Simulation summary

titanium ruthenium silicide (TiRuSi) (space group P-62m, No. 189) was studied in PBEsol+DMFT, where its coefficient of the T-linear term in the electronic heat capacity equals 4.965 mJ/(mol K²).